Simulation summary

[DFT-HSE06] GaIn3ScN5 (R3m): calculated energy band gap = 1.43 eV
[DD-r²SCANH with spin-orbit coupling] TiZr2GeO8 (I-42m): calculated energy band gap = 4.33 eV
[DFT-HSE06] Rh6IrAl (P4/mmm): calculated energy band gap = 0.00 eV
[DFT-r2SCAN] CuRu4Y5 (P4/mmm): calculated energy band gap = 0.00 eV